Simulation summary

With r2SCAN, we obtain for YbI$_2$ (ytterbium(II) iodide) (Pnnm, #58) a unit cell volume of 242.1 Å³ and a number of formula units Z of 2.

With PBEsol, we obtain for SnSi$_6$Ge$_7$ (R3m, #160) a volume of the conventional unit cell (hexagonal axes, 42 atoms) of 930.8 Å³.